Compound & Symmetry & Method & Remark & Result \\
\hline
tantalum germanide (Ta$_{5}$Ge$_{3}$) & I4/mcm, tetragonal & r²SCAN & - & conventional cell volume 527.0 Å³; number of atoms in the cell 32 \\
beryllium lead antimonide (BePbSb$_{2}$) & I$\bar{4}$2d, tetragonal & PET-OMAD-S (machine-learned potential) & - & conventional cell volume 457.2 Å³; number of atoms in the cell 16 \\
ordered Cs$_{0.5}$Rb$_{0.5}$LiCdTe$_{2}$ & C222, orthorhombic & MS-PBEl & - & conventional cell volume 700.7 Å³; number of atoms in the cell 20 \\
Bi4Zn3Ni3O16 & P21/c & r2SCAN+U & - & conventional cell volume 649.5 Å³; number of formula units Z 2; volume per atom 12.49 Å³ \\
LiAlSiS$_{4}$ & Pnma, orthorhombic & r²SCAN & - & conventional cell volume (Z = 4) 504.6 Å³ \\
B2 TiNi & Pm-3m & MS2 & - & conventional cell volume 26.64 Å³; number of formula units Z 1; volume per atom 13.32 Å³ \\
CaLaNS & R3m, rhombohedral & r²SCAN & - & conventional cell volume (hexagonal axes) 249.0 Å³; number of atoms in the cell 12 \\
KTiON & Pca2$_{1}$, orthorhombic & r²SCAN & - & conventional cell volume (Z = 16) 1045 Å³; volume per atom 16.33 Å³ \\
ordered GeS$_{0.25}$Se$_{0.25}$Te$_{0.5}$ & C2/m, monoclinic & SevenNet-0 (machine-learned potential) & - & conventional cell volume (16 atoms) 389.6 Å³ \\
ordered Ga$_{0.625}$Al$_{0.375}$Te$_{0.125}$Se$_{0.875}$ & P3m1, trigonal & PET-OMat-S+D3(BJ) (machine-learned potential) & - & conventional cell volume (16 atoms) 402.6 Å³ \\
PbBrF & P4/nmm & BLYP & it relaxed far from the starting structure & conventional cell volume (Z = 2) 245.0 Å³ \\
cesium copper chloride (CsCuCl$_{5}$) & C2/c, monoclinic & GGA-PBE & - & conventional cell volume (Z = 4) 936.6 Å³ \\
manganese iron magnesium nitride (MnFe$_{2}$MgN) & P4/mmm, tetragonal & r²SCAN & doubtful: it relaxed to a cell whose proportions differ from the given one's by over 8% & conventional cell volume (5 atoms) 60.27 Å³ \\
intermetallic Nb$_{2}$VAl$_{3}$ & C2/m, monoclinic & HSE & - & conventional cell volume (12 atoms) 188.8 Å³; volume per atom 15.73 Å³ \\
La3PbO & Pm-3m & r²SCAN & - & conventional cell volume 131.2 Å³; number of formula units Z 1; volume per atom 26.23 Å³ \\
3R-copper aluminum oxide & - & r²SCAN & - & conventional cell volume (hexagonal axes, 12 atoms) 118.8 Å³ \\
lanthanum copper indium oxide (La$_{7}$Cu$_{16}$InO$_{32}$) & C2, monoclinic & HSE & - & conventional cell volume (Z = 2) 1320 Å³ \\
intermetallic Ti$_{5}$Ru$_{3}$ & Im$\bar{3}$m, cubic & HSE12s & - & conventional cell volume (16 atoms) 236.7 Å³; volume per atom 14.80 Å³ \\
intermetallic Cu$_{2}$Au$_{3}$Al$_{2}$ & C2/m, monoclinic & r²SCAN & - & conventional cell volume (14 atoms) 212.5 Å³ \\
thallium ruthenium oxide (Tl$_{4}$Ru$_{4}$O$_{13}$) & F$\bar{4}$3m, cubic & r²SCAN & - & conventional cell volume (Z = 4) 1071 Å³ \\
Gd$_{2}$B$_{3}$C$_{2}$ & Cmmm, orthorhombic & r²SCAN & - & conventional cell volume 174.4 Å³; number of formula units Z 2 \\
CuPO$_{2}$ & I$\bar{4}$2d, tetragonal & GGA-PBEsol & - & conventional cell volume (Z = 4) 180.9 Å³ \\
ordered Ba$_{0.5}$Sr$_{0.25}$Ca$_{0.25}$Se$_{0.75}$S$_{0.25}$ & Pm, monoclinic & r²SCAN & - & conventional cell volume (8 atoms) 252.8 Å³; volume per atom 31.60 Å³ \\
intermetallic Mn$_{4}$Pd & I4/m, tetragonal & r²SCAN & - & conventional cell volume (Z = 2) 146.8 Å³; volume per atom 14.68 Å³ \\